Simulation summary

Formula, Space group, Case, Method, DP constant for holes [eV]
Li2TiSiO5, P4/nmm, -, "strained cells' levels (r2SCAN, without spin-orbit coupling)", 2.2
beta-O3PbTe, -, -, "strained cells' levels (r2SCAN, without spin-orbit coupling)", 2.2
ternary skutterudite Rh2Ge3Se3, R-3, -, "strained cells' levels (r2SCAN, without spin-orbit coupling)", 2.9
orthorhombic MgN2Si, -, "temperature: 900, bands: hse06, carriers: holes, doping: 19", "strained cells' levels (r2SCAN, without spin-orbit coupling)", 3.5